DFT results

Calculations on Ca2SeCl2 (space group P-3m1) with r²SCAN+rVV10 yield a unit cell volume of 132.8 Å³, a number of formula units Z of 1 and a volume per atom of 26.56 Å³. With r²SCAN+D4, we obtain for Zr4N4SeBr2 (space group R-3m, No. 166) a unit cell volume (hexagonal axes) of 569.6 Å³, a number of atoms in the cell of 33 and a volume per atom of 17.26 Å³. Calculations on SrIn2As2 (space group P63/mmc, No. 194) with LAK yield a unit cell volume of 300.2 Å³ and a number of atoms in the cell of 10. With PBEsol, we obtain for Y2MnNi3Ge4 (space group C222, No. 21) a unit cell volume of 312.7 Å³ and a number of formula units Z of 2. With r²SCAN, we obtain for Pd13In3 (space group Amm2, No. 38) a unit cell volume (Z = 2) of 504.0 Å³. With r²SCAN, we obtain for YRu2P2 (space group I4/mmm, No. 139) a unit cell volume (Z = 2) of 155.5 Å³. With MS2, we obtain for TiPd2Co (space group P4/mmm, No. 123) a unit cell volume of 54.68 Å³ and a number of formula units Z of 1. Calculations on Sr2HgTaO6 (space group P-1, No. 2) with r²SCAN+D3 yield a unit cell volume (20 atoms) of 279.8 Å³ and a volume per atom of 13.99 Å³. Calculations on TiO2-II (space group Pbcn) with PET-OMat-S (machine-learned potential) yield a unit cell volume of 126.2 Å³, a number of atoms in the cell of 12 and a volume per atom of 10.52 Å³. Calculations on Nb7Pt6 (space group R-3m, No. 166) with PBEsol yield a unit cell volume (hexagonal axes, Z = 3) of 644.3 Å³ and a volume per atom of 16.52 Å³. With r²SCAN+U, we obtain for Ti2Si2O7 (space group C2/m, No. 12) a unit cell volume of 243.3 Å³, a number of formula units Z of 2 and a volume per atom of 11.06 Å³. Calculations on BiCu2S3 (space group Fdd2) with r²SCAN yield a unit cell volume of 2002 Å³ and a number of atoms in the cell of 96.